First-principles data

crystal; space group; method; min. optical phonon freq. at Γ (imag. as negative) [cm-1]
intermetallic Mo4V; I4/m, No. 87; PET-OMat-S (machine-learned potential); 172.2